According to harmonic phonons in HSE06 (as a correction to r2SCAN's, with PBEsol+U's Born charges), orthorhombic chromium(III) vanadate has an average phonon frequency (HSE06) of 440 cm^-1, a harmonic ZPVE at the HSE06 level of 81.8 meV atom⁻¹, a HSE06 frequency of the lowest cell-doubling zone-boundary mode (imaginary modes shown as negative) of 99 cm^-1, a HSE06 maximum phonon frequency ω_max of 1051 cm^-1, a HSE06 rms displacement of O along one axis at 0 K of 0.0548 Å and a HSE06 mean force constant of O of 275 N/m.